{"formula": "PuHgBi2O8", "sg": "Cmmm", "xc": "DFT-r2SCAN", "unit cell volume [Å³]": 364.1, "number of atoms in the cell": 24}
{"formula": "ordered HfGe0.5Sn0.5", "sg": "R3m", "xc": "DFT-PBE", "unit cell volume (hexagonal axes) [Å³]": 268.5, "number of atoms in the cell": 12, "volume per atom [Å³]": 22.37}